DFT-r2SCAN run on KLi3PbO4 in I4/m finished: density = 4.79 g/cm³, energy above competing phases = 31 meV/atom, cohesive energy = 3.83 eV/atom
DFT-r2SCAN run on Mg2InSbO6 in R3 finished: density = 5.65 g/cm³, energy above competing phases = -3 meV/atom, cohesive energy = 4.79 eV/atom; vs experimental value: Mg2InSbO6 (rhombohedral Mg3TeO6 type, R-3): density = 5.43 g/cm³ (X-ray density)
r2SCAN+rVV10 run on ThSbTe in P4/nmm finished: density = 8.95 g/cm³, energy above competing phases = -50 meV/atom, cohesive energy = 5.11 eV/atom, states at Fermi level = 0.43 per eV per atom
DFT-r2SCAN run on Zn2NF in I41/amd finished: density = 6.17 g/cm³, cohesive energy = 3.10 eV/atom
rev-vdW-DF2 run on HfSeS in P3m1 finished: density = 6.82 g/cm³, energy above competing phases = 1 meV/atom
r2SCAN+rVV10 run on BaCu8As4 in I4/m finished: density = 7.45 g/cm³, energy above competing phases = -17 meV/atom, cohesive energy = 3.93 eV/atom, states at Fermi level = 0.30 per eV per atom
DFT-r2SCAN run on OsSbTe in P21/c finished: density = 10.82 g/cm³, cohesive energy = 4.44 eV/atom; vs experimental value: density = 10.96 g/cm³ (arsenopyrite type, 298 K, X-ray density)
DFT-PBE run on IrBe in Pm-3m finished: density = 15.23 g/cm³, energy above competing phases = -254 meV/atom, cohesive energy = 6.09 eV/atom, states at Fermi level = 0.60 per eV per atom